1. triclinic C$_{16}$H$_{14}$O$_2$S in P$\bar{1}$: r2SCAN+rVV10 shifted to the HSE06 gap calculated optical absorption onset relative to E$_g$ 0.29 eV, E$_{onset}$ (direct absorption, α = 10/μm) 2.69 eV, direct optical absorption coefficient α at λ = 589 nm 0.00 per μm, ideal PCE at 0.5 μm absorber thickness (direct transitions only) 11.0 %
2. orthorhombic CsAlGeSe$_3$ in Cmcm: r2SCAN+rVV10 shifted to the HSE06 gap calculated optical absorption onset relative to E$_g$ 0.19 eV, ideal PCE at 0.5 μm absorber thickness (direct transitions only) 26.8 %
3. orthorhombic CsTl in Fddd: r2SCAN shifted to the HSE06 gap+SOC calculated optical absorption onset relative to E$_g$ 0.05 eV, E$_{onset}$ (direct absorption, α = 10/μm) 0.83 eV, direct optical absorption coefficient α at λ = 589 nm 51 per μm, ideal PCE at 0.5 μm absorber thickness (direct transitions only) 12.7 %
4. orthorhombic PbDyCuSe$_3$ in Pnma: r2SCAN shifted to the HSE06 gap (remark: 4f levels left out) calculated optical absorption onset relative to E$_g$ 0.12 eV, E$_{onset}$ (direct absorption, α = 10/μm) 2.69 eV, direct optical absorption coefficient α at λ = 589 nm 0.00 per μm, ideal PCE at 0.5 μm absorber thickness (direct transitions only) 17.0 %
5. trigonal Na$_2$Ru(OH)$_6$ in P$\bar{3}$: r2SCAN+rVV10 shifted to the HSE06 gap calculated optical absorption onset relative to E$_g$ 0.11 eV, E$_{onset}$ (direct absorption, α = 10/μm) 3.73 eV, direct optical absorption coefficient α at λ = 589 nm 0.00 per μm, ideal PCE at 0.5 μm absorber thickness (direct transitions only) 4.5 %
6. monoclinic SiTe$_2$ in P2$_1$/c: r2SCAN+rVV10 shifted to the HSE06 gap calculated optical absorption onset relative to E$_g$ 0.53 eV, E$_{onset}$ (direct absorption, α = 10/μm) 2.50 eV, direct optical absorption coefficient α at λ = 589 nm 4.9 per μm, ideal PCE at 0.5 μm absorber thickness (direct transitions only) 16.9 %
7. tetragonal KCdP in P4/nmm: r2SCAN+rVV10 shifted to the HSE06 gap calculated optical absorption onset relative to E$_g$ 0.07 eV, E$_{onset}$ (direct absorption, α = 10/μm) 2.55 eV, direct optical absorption coefficient α at λ = 589 nm 5.4 per μm, ideal PCE at 0.5 μm absorber thickness (direct transitions only) 30.1 %
8. orthorhombic Mg$_3$GaAs$_3$ in Pnma: r2SCAN shifted to the HSE06 gap calculated optical absorption onset relative to E$_g$ 0.67 eV, E$_{onset}$ (direct absorption, α = 10/μm) 2.08 eV, direct optical absorption coefficient α at λ = 589 nm 12 per μm, ideal PCE at 0.5 μm absorber thickness (direct transitions only) 18.4 %
9. AgPdF4 in C2/c: r2SCAN shifted to the HSE06 gap calculated optical absorption onset relative to E$_g$ 0.11 eV, E$_{onset}$ (direct absorption, α = 10/μm) 2.20 eV, direct optical absorption coefficient α at λ = 589 nm 0.66 per μm, ideal PCE at 0.5 μm absorber thickness (direct transitions only) 19.3 %
10. triclinic Ti$_3$IBr$_7$ in P1: r2SCAN+U+rVV10 shifted to the HSE06 gap calculated optical absorption onset relative to E$_g$ 0.00 eV, E$_{onset}$ (direct absorption, α = 10/μm) 1.53 eV, direct optical absorption coefficient α at λ = 589 nm 0.00 per μm, ideal PCE at 0.5 μm absorber thickness (direct transitions only) 21.4 %
11. EuGdCuO4 in I4mm: r2SCAN shifted to the HSE06 gap calculated optical absorption onset relative to E$_g$ 0.59 eV, E$_{onset}$ (direct absorption, α = 10/μm) 3.55 eV, direct optical absorption coefficient α at λ = 589 nm 0.00 per μm, ideal PCE at 0.5 μm absorber thickness (direct transitions only) 3.1 %
12. trigonal Cs$_2$In$_6$Ge$_3$Te$_{14}$ in P$\bar{3}$m1: r2SCAN+rVV10 shifted to the HSE06 gap calculated optical absorption onset relative to E$_g$ 0.78 eV, E$_{onset}$ (direct absorption, α = 10/μm) 2.58 eV, direct optical absorption coefficient α at λ = 589 nm 2.9 per μm, ideal PCE at 0.5 μm absorber thickness (direct transitions only) 15.5 %
13. orthorhombic BaHoAgSe$_3$ in Cmcm: r2SCAN+rVV10 shifted to the HSE06 gap (remark: 4f levels left out) calculated optical absorption onset relative to E$_g$ 0.43 eV, E$_{onset}$ (direct absorption, α = 10/μm) 3.60 eV, direct optical absorption coefficient α at λ = 589 nm 0.00 per μm, ideal PCE at 0.5 μm absorber thickness (direct transitions only) 9.6 %
14. hexagonal NaAmO$_2$(CO$_3$) in P6$_3$/mmc: r2SCAN shifted to the HSE06 gap calculated optical absorption onset relative to E$_g$ 0.32 eV, E$_{onset}$ (direct absorption, α = 10/μm) 2.63 eV, direct optical absorption coefficient α at λ = 589 nm 0.00 per μm, ideal PCE at 0.5 μm absorber thickness (direct transitions only) 9.9 %
15. tetragonal ZnFeGeO$_4$ in P4$_1$22: r2SCAN+U shifted to the HSE06 gap calculated optical absorption onset relative to E$_g$ 1.77 eV, E$_{onset}$ (direct absorption, α = 10/μm) 4.57 eV, direct optical absorption coefficient α at λ = 589 nm 0.088 per μm, ideal PCE at 0.5 μm absorber thickness (direct transitions only) 3.8 %
16. orthorhombic Rb$_4$Ta$_2$S$_{11}$ in Pca2$_1$: r2SCAN+rVV10 shifted to the HSE06 gap calculated optical absorption onset relative to E$_g$ 0.13 eV, E$_{onset}$ (direct absorption, α = 10/μm) 3.24 eV, direct optical absorption coefficient α at λ = 589 nm 0.00 per μm, ideal PCE at 0.5 μm absorber thickness (direct transitions only) 8.2 %
17. orthorhombic Ca$_2$NpS$_4$ in Pbam: r2SCAN shifted to the HSE06 gap calculated optical absorption onset relative to E$_g$ 0.17 eV, E$_{onset}$ (direct absorption, α = 10/μm) 3.05 eV, direct optical absorption coefficient α at λ = 589 nm 0.00 per μm, ideal PCE at 0.5 μm absorber thickness (direct transitions only) 9.8 %
18. tetragonal Na$_2$WF$_6$ in P4$_2$/mnm: r2SCAN+U shifted to the HSE06 gap calculated optical absorption onset relative to E$_g$ 3.95 eV, E$_{onset}$ (direct absorption, α = 10/μm) 6.27 eV, direct optical absorption coefficient α at λ = 589 nm 0.00 per μm, ideal PCE at 0.5 μm absorber thickness (direct transitions only) 0.5 %
19. monoclinic AgBi$_3$Se$_5$ in C2/m: r2SCAN+rVV10 shifted to the HSE06 gap calculated optical absorption onset relative to E$_g$ 0.49 eV, E$_{onset}$ (direct absorption, α = 10/μm) 1.74 eV, direct optical absorption coefficient α at λ = 589 nm 30 per μm, ideal PCE at 0.5 μm absorber thickness (direct transitions only) 19.1 %
20. Ag2CoV2S6 in C2/m: r2SCAN shifted to the HSE06 gap calculated optical absorption onset relative to E$_g$ 0.07 eV, E$_{onset}$ (direct absorption, α = 10/μm) 1.67 eV, direct optical absorption coefficient α at λ = 589 nm 14 per μm, ideal PCE at 0.5 μm absorber thickness (direct transitions only) 31.4 %
21. triclinic K$_3$RhO$_4$ in P$\bar{1}$: r2SCAN shifted to the HSE06 gap calculated optical absorption onset relative to E$_g$ 0.08 eV, E$_{onset}$ (direct absorption, α = 10/μm) 2.61 eV, direct optical absorption coefficient α at λ = 589 nm 0.00 per μm, ideal PCE at 0.5 μm absorber thickness (direct transitions only) 12.5 %
22. CuFe2Ti3(PO4)6 in P1: r2SCAN+U shifted to the HSE06 gap calculated optical absorption onset relative to E$_g$ 0.67 eV, E$_{onset}$ (direct absorption, α = 10/μm) 4.58 eV, direct optical absorption coefficient α at λ = 589 nm 0.00 per μm, ideal PCE at 0.5 μm absorber thickness (direct transitions only) 3.5 %
23. triclinic Ta$_2$Se$_9$ in P$\bar{1}$: r2SCAN+rVV10 shifted to the HSE06 gap calculated optical absorption onset relative to E$_g$ 0.07 eV, E$_{onset}$ (direct absorption, α = 10/μm) 2.15 eV, direct optical absorption coefficient α at λ = 589 nm 7.5 per μm, ideal PCE at 0.5 μm absorber thickness (direct transitions only) 30.1 %
24. YSbS3 in P21/m: r2SCAN+rVV10 shifted to the HSE06 gap calculated optical absorption onset relative to E$_g$ 0.54 eV, E$_{onset}$ (direct absorption, α = 10/μm) 2.84 eV, direct optical absorption coefficient α at λ = 589 nm 1.7 per μm, ideal PCE at 0.5 μm absorber thickness (direct transitions only) 19.1 %
25. rhombohedral RbLiPb$_2$Br$_6$ in R3: r2SCAN shifted to the HSE06 gap+SOC calculated optical absorption onset relative to E$_g$ 0.05 eV, E$_{onset}$ (direct absorption, α = 10/μm) 3.13 eV, direct optical absorption coefficient α at λ = 589 nm 0.00 per μm, ideal PCE at 0.5 μm absorber thickness (direct transitions only) 10.9 %
26. rhombohedral KAtBr$_2$ in R$\bar{3}$m: r2SCAN+rVV10 shifted to the HSE06 gap calculated optical absorption onset relative to E$_g$ 0.67 eV, direct optical absorption coefficient α at λ = 589 nm 0.00 per μm, ideal PCE at 0.5 μm absorber thickness (direct transitions only) 3.9 %
27. monoclinic As$_5$Te$_7$I in Cm: r2SCAN+rVV10 shifted to the HSE06 gap calculated optical absorption onset relative to E$_g$ 0.25 eV, E$_{onset}$ (direct absorption, α = 10/μm) 1.11 eV, direct optical absorption coefficient α at λ = 589 nm 54 per μm, ideal PCE at 0.5 μm absorber thickness (direct transitions only) 16.0 %
28. tetragonal ordered Mg$_{0.5}$Hg$_{0.5}$Te in I$\bar{4}$2d: r2SCAN+rVV10 shifted to the HSE06 gap calculated optical absorption onset relative to E$_g$ 0.03 eV, E$_{onset}$ (direct absorption, α = 10/μm) 2.57 eV, direct optical absorption coefficient α at λ = 589 nm 5.0 per μm, ideal PCE at 0.5 μm absorber thickness (direct transitions only) 28.4 %
29. orthorhombic Ca$_3$CrN$_4$ in Pnma: r2SCAN shifted to the HSE06 gap calculated optical absorption onset relative to E$_g$ 0.35 eV, E$_{onset}$ (direct absorption, α = 10/μm) 3.10 eV, direct optical absorption coefficient α at λ = 589 nm 0.00 per μm, ideal PCE at 0.5 μm absorber thickness (direct transitions only) 5.8 %
30. Au2SeS in Cm: r2SCAN+rVV10 shifted to the HSE06 gap calculated optical absorption onset relative to E$_g$ 1.05 eV, E$_{onset}$ (direct absorption, α = 10/μm) 1.78 eV, ideal PCE at 0.5 μm absorber thickness (direct transitions only) 6.4 %
31. monoclinic AlTeI in C2/m: r2SCAN shifted to the HSE06 gap+SOC calculated optical absorption onset relative to E$_g$ 0.49 eV, E$_{onset}$ (direct absorption, α = 10/μm) 3.78 eV, direct optical absorption coefficient α at λ = 589 nm 0.00 per μm, ideal PCE at 0.5 μm absorber thickness (direct transitions only) 7.3 %
32. orthorhombic Tl$_2$InAt$_3$ in Immm: r2SCAN+rVV10 shifted to the HSE06 gap calculated optical absorption onset relative to E$_g$ 0.10 eV, E$_{onset}$ (direct absorption, α = 10/μm) 2.46 eV, direct optical absorption coefficient α at λ = 589 nm 3.9 per μm, ideal PCE at 0.5 μm absorber thickness (direct transitions only) 27.2 %